{"formula": "HgZn4SSe4", "sg": "I-4m2", "xc": "PET-OMAD-S+D3(BJ) (machine-learned potential)", "formation energy [eV per atom]": -0.55}
{"formula": "CsRuTa₂Te₃", "sg": "P2₁/m", "xc": "vdW-DF3-opt2", "volume [Å³ per atom]": 29.3}
{"formula": "I-42d SiO2(001) on Fm-3m LiBr(100)", "xc": "r2SCAN+rVV10 with HSE06 band edges", "valence offset (film less substrate) [eV]": -2.48, "conduction offset (film less substrate) [eV]": -0.78}
{"formula": "C₁₀H₆F₄O₄", "sg": "P2₁/c", "xc": "r2SCAN+rVV10", "bulk over shear modulus": 2.71, "longitudinal sound speed [km/s]": 3.35, "transverse sound speed [km/s]": 1.67, "mean sound speed [km/s]": 1.87, "Debye temperature [K]": 260, "minimum lattice thermal conductivity [W/(m K)]": 0.81}
{"formula": "6R-calcium disilicide", "sg": "R3̄m", "case": "positive charge carriers (holes)", "xc": "HSE06 + SOC", "Seebeck coefficient at 900 K (doping 1e+18 per cm³) [μV/K]": -28, "Seebeck coefficient at 900 K (doping 1e+19 per cm³) [μV/K]": -28, "Seebeck coefficient at 900 K (doping 1e+20 per cm³) [μV/K]": -29, "Seebeck coefficient at 900 K (doping 1e+21 per cm³) [μV/K]": -19}
{"formula": "NiO₄SiZn", "sg": "Cmcm", "xc": "r2SCAN+U", "bulk over shear modulus": 2.33, "longitudinal sound speed [km/s]": 7.34, "transverse sound speed [km/s]": 3.83, "mean sound speed [km/s]": 4.29, "Debye temperature [K]": 589, "minimum lattice thermal conductivity [W/(m K)]": 1.8}
{"formula": "SbSc₄Te₃", "sg": "P6₃/mmc", "xc": "r²SCAN", "density [g/cm³]": 5.53, "energy above competing phases [meV/atom]": -3, "cohesive energy [eV/atom]": 4.49, "states at Fermi level [per eV per atom]": 0.49}
{"formula": "amorphous Sb₂₃Te₃₈Se₃₉ (at.%)", "xc": "r2SCAN+rVV10", "remark": "a learned potential made the glass", "density [g/cm³]": 5.418, "Young's modulus [GPa]": 18.3, "formation energy [eV/atom]": -0.0389}
{"formula": "Hf₅N₈NbSc₂", "sg": "P4/mmm", "xc": "r²SCAN", "volume [Å³ per atom]": 11.4}
{"formula": "Au₂CaS₄Sn", "sg": "I222", "case": "electron carriers", "xc": "r2SCAN + SOC", "Seebeck coefficient at 600 K (doping 1e+18 per cm³) [μV/K]": -496, "Seebeck coefficient at 600 K (doping 1e+19 per cm³) [μV/K]": -300, "Seebeck coefficient at 600 K (doping 1e+20 per cm³) [μV/K]": -124, "Seebeck coefficient at 600 K (doping 1e+21 per cm³) [μV/K]": -37}
{"formula": "amorphous Hf2Si2O5N2", "case": "Mn on Si's site, mean over sites", "xc": "HSE06", "remark": "this method missed its lab check in oxides; a learned potential made the glass; only 1 of 6 sites gave a value", "vertical level above valence band (charge 0 to +1) [eV]": -0.24, "vertical level below conduction band (charge 0 to +1) [eV]": 4.51}
{"formula": "Os2Fe4GaSn", "sg": "Amm2", "case": "-2.4% biaxial strain in the (010) plane", "xc": "MACE-MPA-0 (machine-learned potential)", "energy relative to the unstrained cell [meV/atom]": 12.23, "mean in-plane stress, positive in tension [GPa]": -5.949}